DFT results

DFT-PBEsol predicts that tetragonal CrNi in P4/mmm, #123 has a wavenumber of the lowest-lying optical phonon at the Brillouin zone centre (negative if imaginary) of 206.2 cm-1.
DFT-r2SCAN gives the (10-1) surface of BaLaBS4 in P21/m (ending in B over S) a surface formation energy of 0.43 J m-2.
DFT-r2SCAN predicts that orthorhombic Ca₂LaZn₄ in Immm, #71 has a color coordinate L* of 86, a CIELAB red-green coordinate a* of 3, a yellowness (b*) of 4 and a chroma (C*ab) of 5.
DFT (LDA) predicts that a neutral O vacancy (next to 1 Mn, 3 Na and 2 Sn) in Na2MnSnO4 in P2/m (32-atom cell) has a density of electronic states g(E) within roughly 0.4 eV on either side of the Fermi level of 0.187 states/eV per atom, a spin polarization near the Fermi level of 72.64 %, a M_tot per cell of 18.07 μ_B and a largest local spin magnetic moment μ_spin of 4.656 μ_B.